At the r2SCAN level, LuAu<sub>2</sub>GaS<sub>4</sub> in I-4, No. 82 shows a lowest optical phonon at the zone centre (negative if imaginary) of -42.47 cm⁻¹.
At the SevenNet-0+D3(BJ) (machine-learned potential) level, SrGeP<sub>2</sub> in I-42d, No. 122 (remark: doubtful: it relaxed to a cell whose proportions differ from the given one's by over 8%) shows a lowest optical phonon at the zone centre (negative if imaginary) of 51.73 cm⁻¹.
According to MACE-MPA-0 (machine-learned potential), Na2TlPO4 in Imm2 has a lowest optical phonon at the zone centre (negative if imaginary) of -102.7 cm⁻¹.
According to PBEsol, ScSi2 in P6/mmm (on the lattice of YSi2) has a lowest optical phonon at the zone centre (negative if imaginary) of 65.60 cm⁻¹.
At the r2SCAN level, Mo4ZrN4 in I4/m shows a lowest optical phonon at the zone centre (negative if imaginary) of -72.22 cm⁻¹.
At the SevenNet-l3i5 (machine-learned potential) level, Ag<sub>2</sub>MnPbTe<sub>4</sub> in I-42m, No. 121 shows a lowest optical phonon at the zone centre (negative if imaginary) of 28.71 cm⁻¹.
At the HSE06 level, Zr3Ga5 in Pmmm (on the lattice of Ti3Ga5) shows a lowest optical phonon at the zone centre (negative if imaginary) of 117.4 cm⁻¹.
According to r2SCAN, SrCd2PtPb in I4mm has a lowest optical phonon at the zone centre (negative if imaginary) of 44.98 cm⁻¹.
According to SevenNet-l3i5 (machine-learned potential), Nb<sub>2</sub>CoIrPd<sub>8</sub> in P-4m2, No. 115 has a lowest optical phonon at the zone centre (negative if imaginary) of -100.7 cm⁻¹.
At the N12 level, GaAl<sub>3</sub>N<sub>3</sub>As in P3m1, No. 156 (-2.4% biaxial strain parallel to (0001)) shows a lowest optical phonon at the zone centre (negative if imaginary) of 48.28 cm⁻¹.
According to PBEsol, perovskite LaYO<sub>3</sub> (at 9 GPa) has a lowest optical phonon at the zone centre (negative if imaginary) of 67.32 cm⁻¹, a mean electronic relative permittivity of 4.708 and a long-wavelength refractive index (mean over directions) of 2.170.
According to PBEsol, LaSbS2F2 in Pmn21 (+2.25% biaxial strain in the (001) plane) has a lowest optical phonon at the zone centre (negative if imaginary) of -57.31 cm⁻¹, a mean electronic relative permittivity of 7.090 and a long-wavelength refractive index (mean over directions) of 2.663.
According to SevenNet-0 (machine-learned potential), MgLaCu2Zn2 in P-3m1 (on the lattice of MgLaAu2Zn2) has a lowest optical phonon at the zone centre (negative if imaginary) of 54.24 cm⁻¹.
According to PBEsol, HfZrTi<sub>2</sub>As<sub>2</sub> in I4mm, No. 107 (at 5 GPa) has a lowest optical phonon at the zone centre (negative if imaginary) of 109.9 cm⁻¹.
According to PBEsol, Sn3Ge2 in Imm2 (at 0.5 GPa) has a lowest optical phonon at the zone centre (negative if imaginary) of 33.66 cm⁻¹.
At the PBEsol level, LuNbO<sub>4</sub> in Pban, No. 50 shows a lowest optical phonon at the zone centre (negative if imaginary) of 83.65 cm⁻¹.
At the PBEsol level, WTi<sub>3</sub>Si<sub>4</sub> in Pmm2, No. 25 shows a lowest optical phonon at the zone centre (negative if imaginary) of 120.4 cm⁻¹, an electron-phonon coupling constant λ of 0.420 and an electrons' mean free path at 300 K of 6.082 nm.
According to optPBE-vdW, C15 LaRu<sub>2</sub> in Fd-3m, No. 227 has a lowest optical phonon at the zone centre (negative if imaginary) of -62.85 cm⁻¹.
According to rVV10, ZrSn<sub>2</sub>Se<sub>6</sub> in C2/m, No. 12 has a lowest optical phonon at the zone centre (negative if imaginary) of 20.27 cm⁻¹.
According to MACE-MPA-0 (machine-learned potential), CaLaZnIn in F-43m, No. 216 has a lowest optical phonon at the zone centre (negative if imaginary) of 70.99 cm⁻¹.
At the PET-OMat-S (machine-learned potential) level, Ga<sub>3</sub>AlN<sub>3</sub>As in P3m1, No. 156 shows a lowest optical phonon at the zone centre (negative if imaginary) of 68.18 cm⁻¹.
At the rVV10 level, Zr<sub>3</sub>S<sub>4</sub>Te<sub>2</sub> in P-3m1, No. 164 (+1% (0001) biaxial strain, out-of-plane dimension fixed) shows a lowest optical phonon at the zone centre (negative if imaginary) of 18.21 cm⁻¹.
At the PET-MAD-S 1.6+D3(BJ) (machine-learned potential) level, HgAlSF in P3m1, No. 156 shows a lowest optical phonon at the zone centre (negative if imaginary) of 21.22 cm⁻¹.
At the MACE-MPA-0 (machine-learned potential) level, Au5Sn2 in P4/mmm shows a lowest optical phonon at the zone centre (negative if imaginary) of 31.04 cm⁻¹.